Computed values

When ZnGaF₅ (Immm) is calculated with HSE, the cell volume (14 atoms) is 178.0 Å³.